Ti2BiSb (Pbcm)
functional: r2SCAN meta-GGA
net magnetic moment: 0.00 μB per formula unit

Cs4Co2Fe2O9 (C2)
functional: r²SCAN+rVV10
net magnetic moment: 0.00 μB per formula unit